Calculated properties

formula & symmetry & case & theory & remark & result \\
\hline
niobium platinum silicide NbPt₃Si & P4/nmm, tetragonal & - & DFT-r2SCAN & - & density 14.94 g/cm³; energy above competing phases 22 meV/atom; cohesive energy 6.39 eV/atom; states at Fermi level 0.31 per eV per atom \\
barium gold aluminum silicide Ba₂Au₄AlSi₃ & P-4m2, tetragonal & - & DFT-r2SCAN & - & mean Bader charge (Ba) 1.28 e; mean Bader charge (Au) -1.22 e; mean Bader charge (Al) 1.59 e; mean Bader charge (Si) 0.25 e \\
CsRbH₂Cl₄ & I422, tetragonal & - & DFT (LDA) & - & calculated band gap 4.9 eV \\
CaMgP2O7 & P-1 & (001) surface, ending in 2 O over O & DFT-r2SCAN & - & surface energy 0.5 J/m² \\
CsZrBS₄ & P2₁/m, monoclinic & - & DFT-HSE06 & - & calculated least direct gap 2.15 eV; calculated band gap with spin-orbit coupling 2.04 eV \\
francium thallium chloride FrTlCl₂ & R-3m, rhombohedral & - & DFT-HSE06 & - & calculated band gap 4.2 eV \\
potassium indium protactinium chloride KInPaCl₆ & P-31c, trigonal & - & r2SCAN+rVV10 shifted to the HSE06 gap & - & refractive index at long wavelengths 1.71; electronic permittivity 2.91; refractive index at 589 nm 1.74; birefringence at long wavelengths 0.027; birefringence at 589 nm 0.028; Abbe number 34 \\
ZnCu₂GeSe₄ & I-4, tetragonal & - & SCAN & - & energy of formation -0.4 eV per atom \\
platinum oxide Pt₂O₃ & Cmmm, orthorhombic & - & DFT-r2SCAN & - & resistivity times mean free path along worst axis 67.7 ×10⁻¹⁶ Ω m² \\
Y₃CuGeS₇ & P6₃, hexagonal & germanium vacancy defect (VGe), growth conditions most conducive to defect formation & r2SCAN with HSE06 band edges & further charges may be stable & formation energy with Fermi level in mid gap 2.27 eV \\
TiMnAl2 & Cmcm & - & DFT-r2SCAN & - & unscreened plasma energy of free electrons 2.93 eV; least unscreened plasma energy over polarisations 2.09 eV; lowest plasmon 16.51 eV; sunlight absorbed by an opaque piece 45 %; daylight through a 10 nm film 22 %; width of hyperbolic range 0.00 eV \\
Cu₃Zn₇ intermetallic & C2/m, monoclinic & - & DFT-r2SCAN & - & resistivity times mean free path along worst axis 8.97 ×10⁻¹⁶ Ω m² \\
gallium aluminum nitride Ga₃AlN₄ & P-43m, cubic & - & DFT-r2SCAN & - & gap slope with pressure 36.5 meV/GPa; calculated gap slope with log volume -7.31 eV; calculated least direct gap slope with log volume -7.31 eV; hydrostatic bulk modulus 200 GPa \\
Fr₂AgBiBr₂Cl₄ & I4/mmm, tetragonal & - & DFT-PBEsol & - & bulk modulus 29 GPa \\
strontium calcium oxide Sr₂CaO₃ & C2/m, monoclinic & - & r2SCAN+rVV10 & - & density 4.60 g/cm³; energy above competing phases 26 meV/atom; cohesive energy 5.54 eV/atom \\
CsNa2BO3 & Pmmn & holes & r2SCAN+SOC & - & Seebeck coefficient at 600 K (doping 1e+18 per cm³) 806 μV/K; Seebeck coefficient at 600 K (doping 1e+19 per cm³) 608 μV/K; Seebeck coefficient at 600 K (doping 1e+20 per cm³) 410 μV/K; Seebeck coefficient at 600 K (doping 1e+21 per cm³) 213 μV/K \\
lithium yttrium sulfide LiYS₂ & R3m, rhombohedral & - & DFT-r2SCAN & - & volume 21 Å³ per atom \\
Cs₂AsBr₅ & I4mm, tetragonal & - & r2SCAN+rVV10 & - & electron density of states mass 2.1 m_e; effective density of conduction states at 300 K 7.5e+19 per cm³; distance to the next conduction band 0.73 eV; hole mass 2.1 m_e; hole density of states mass 5.0 m_e; effective density of valence states at 300 K 2.8e+20 per cm³ \\
barium lutetium iron oxide Ba₂LuFeO₆ & Fm-3m, cubic & - & LAK & not the ground state & largest spin moment on one atom 2.779 μB \\
GeSi₂Se₆ & C2/c, monoclinic & temp. 300 K & r2SCAN+rVV10 & - & frequency below which heat is carried in 100 nm grains (50%) 39 cm-1; frequency below which heat is carried in 100 nm grains (90%) 128 cm-1 \\
C₁₂H₁₈O₂S & C2, monoclinic & - & r2SCAN+rVV10 & - & electrons per atom (filled shells, S 3p) 2.8; band centre from the valence band top (filled shells, S 3p) -4.48 eV \\
lithium copper fluoride Li₆CuF₁₂ & R-3, rhombohedral & - & DFT-r2SCAN & - & nearest neighbours (Cu–F) 1.78 Å; nearest neighbours (Li–F) 1.91 Å \\
AgInO(SO₄) & C2/c, monoclinic & - & r2SCAN shifted to the HSE06 gap & - & onset of direct absorption at 1 per μm 3.99 eV; calculated onset above band gap 0.57 eV; onset of direct absorption at 10 per μm 6.32 eV; direct absorption at 589 nm 0.00 per μm; efficiency of an ideal solar cell 0.5 μm thick by direct absorption 0.3 % \\
SrYBO4 & P21/m & - & DFT-r2SCAN & - & field gradient Vzz (B) 0.21 ×10²¹ V/m²; field gradient's asymmetry (B) 0.07; quadrupole coupling size (B) 0.210 MHz; highest NQR line (B) 0.105 MHz \\